Calculated properties

With r2SCAN meta-GGA, we obtain for Sn2Ni2La (P4/nmm, #129) a crystallographic density Dx of 8.07 g/cm3. With r2SCAN+U, we obtain for ZnMnSe2O8 (I-4m2, #119) a crystallographic density Dx of 4.75 g/cm3. With r2SCAN meta-GGA, we obtain for Ni3CoNb4Ge4 (I-42m, #121) a crystallographic density Dx of 8.750 g/cm3, a nearest-neighbor distance averaged over all atoms of 2.466 angstrom, a lattice constant a of 5.131 angstrom, a c-axis lattice parameter of 12.93 angstrom and an average Nb-site bond length (9 nearest neighbors) of 2.782 angstrom. Calculations on MnCaN2 (P2_1/c, #14) with r2SCAN meta-GGA yield a crystallographic density Dx of 3.88 g/cm3, a formation energy with respect to competing phases of 51 meV/atom and a cohesive energy of 4.55 eV atom⁻¹. Calculations on Ni2ScGe (Fm-3m, #225) with r2SCAN meta-GGA yield a crystallographic density Dx of 7.34 g/cm3, a formation energy with respect to competing phases of 120 meV/atom, a cohesive energy of 4.83 eV atom⁻¹ and a Fermi-level density of states of 0.54 per eV per atom. Calculations on AuLiSe (Cmcm, #63) with HSE06 hybrid DFT yield a crystallographic density Dx of 6.223 g/cm3, a nearest-neighbor distance averaged over all atoms of 2.479 angstrom, a lattice constant a of 4.774 angstrom, a b-axis lattice constant of 10.83 angstrom, a c-axis lattice parameter of 5.840 angstrom and an average Li-site bond length (13 nearest neighbors) of 3.388 angstrom. With r2SCAN meta-GGA, we obtain for LiLuSe2 (R-3m) a crystallographic density Dx of 6.36 g/cm3, a formation energy with respect to competing phases of -60 meV/atom and a cohesive energy of 4.65 eV atom⁻¹. Calculations on TlSbS2 (P-1, #2) with r2SCAN meta-GGA yield a crystallographic density Dx of 5.64 g/cm3, a formation energy with respect to competing phases of 14 meV/atom and a cohesive energy of 3.04 eV atom⁻¹. Experiment gives TlSbS2 (weissbergite, P-1) a density of 5.79 g/cm³. With r2SCAN+rVV10, we obtain for a-Ga9Se91 a dens. of 4.295 g/cm3, a Young modulus of 13.534 GPa, an average bond length of 2.375 angstrom and a formation energy per atom of -0.054 eV atom⁻¹. Calculations on W2MnB4 (Immm) with DFT (PBEsol) yield a crystallographic density Dx of 12.12 g/cm3, a formation energy with respect to competing phases of 132 meV/atom and a Fermi-level density of states of 0.42 per eV per atom. Calculations on amorphous Hf57Al31Si6Ti6 oxide with r2SCAN+rVV10 (remark: a learned potential made the glass) yield a mass density ρm of 7.15 g/cm3. Calculations on Be8Ni14Mn3Si3 (P4/mmm, #123) with r2SCAN meta-GGA yield a crystallographic density Dx of 6.88 g/cm3, a formation energy with respect to competing phases of 41 meV/atom, a cohesive energy of 4.70 eV atom⁻¹ and a Fermi-level density of states of 0.36 per eV per atom. With r2SCAN+U, we obtain for V5TiO8 (Cm, #8) a crystallographic density Dx of 4.67 g/cm3. With r2SCAN+rVV10, we obtain for amorphous Y65Zr35 oxide (remark: a learned potential made the glass) a dens. of 5.312 g/cm3, a Young modulus of 118.519 GPa, a cation coordination number (mean) of 6.365, an average bond length of 2.234 angstrom and a formation energy per atom of -3.784 eV atom⁻¹. Calculations on amorphous Zr61Hf39 oxide with r2SCAN+rVV10 (remark: a learned potential made the glass) yield a dens. of 7.032 g/cm3, a Young modulus of 141.954 GPa, a cation coordination number (mean) of 6.535, an average bond length of 2.123 angstrom and a formation energy per atom of -3.684 eV atom⁻¹. With r2SCAN meta-GGA, we obtain for CuIrSi2 (C2/c, #15) a crystallographic density Dx of 9.13 g/cm3, a formation energy with respect to competing phases of 59 meV/atom, a cohesive energy of 5.50 eV atom⁻¹ and a Fermi-level density of states of 0.15 per eV per atom.